First-principles data

At the r²SCAN level, Cr2HfTaC2N2 (C2/m) shows a mean distance from the Cr site to its 6 nearest neighbours of 2.149 Å.